crystal & space group & functional & result \\
\hline
Pt3PdFe4 & P4mm & DFT-r2SCAN & cell volume V 110.7 Å³; number of atoms in the cell 8 \\
cubic Laves phase LuAl2 & Fd-3m & DFT-PBEsol & cell volume V 452.7 Å³; number of atoms in the cell 24 \\
CaAcAl3O7 & Cmm2 & DFT-r2SCAN & cell volume V (Z = 4) 645.6 Å³ \\
sodium cyanide phase III & - & DFT (LDA) & cell volume V (Z = 2) 85.77 Å³ \\
MgZrGa6 & Cm & PET-OMAD-S (machine-learned potential) & cell volume V (48 atoms) 810.8 Å³; volume per atom 16.89 Å³ \\
MnCoGe & Pnma & DFT-r2SCAN & cell volume V 155.8 Å³; number of atoms in the cell 12 \\
LiInNpBr6 & P-31c & r2SCAN+rVV10 & cell volume V (18 atoms) 594.5 Å³ \\
SrZnIn2Sn & I4mm & DFT-r2SCAN & cell volume V 265.9 Å³; number of atoms in the cell 10 \\